crystal & space group & functional & result \\
\hline
LaNiZnN & P4/nmm & DFT-r2SCAN & occupation n_3d per Zn atom 10; DOS-weighted average of E − EF over occupied Zn 3d states -7.29 eV; occupation n_2p per N atom 4.0; DOS-weighted average of E − EF over occupied N 2p states -3.17 eV \\
PuTcB4 & Pbam & DFT-r2SCAN & occupation n_6d per Pu atom 2.4; DOS-weighted average of E − EF over occupied Pu 6d states -4.38 eV; occupation n_5f per Pu atom 5.1; DOS-weighted average of E − EF over occupied Pu 5f states -1.27 eV; occupation n_4d per Tc atom 5.8; DOS-weighted average of E − EF over occupied Tc 4d states -2.87 eV \\
C10H14Cl2N4O7P2 & C2/c & r2SCAN+rVV10 & occupation n_2p per C atom 2.6; carbon 2p band centre (filled states only, valence band top at zero) -5.62 eV; occupation n_1s per H atom 0.5; hydrogen 1s band centre (filled states only, valence band top at zero) -7.17 eV; occupation n_3p per P atom 1.1; phosphorus 3p band centre (filled states only, valence band top at zero) -6.07 eV \\
β-Na2PO3F & - & DFT-r2SCAN & occupation n_3p per P atom 1.1; phosphorus 3p band centre (filled states only, valence band top at zero) -4.50 eV; occupation n_2p per O atom 5.1; oxygen 2p band centre (filled states only, valence band top at zero) -2.15 eV; occupation n_2p per F atom 5.6; fluorine 2p band centre (filled states only, valence band top at zero) -5.33 eV \\